Calculated properties

Calculations on In2AsBi (P4mm) with rev-vdW-DF2 yield a cell volume V of 109.9 Å³ and a number of atoms in the cell of 4.
With PBEsol, we obtain for Ru2Si (Fm-3m) a unit cell volume of 172.7 Å³ and a number of formula units Z of 4.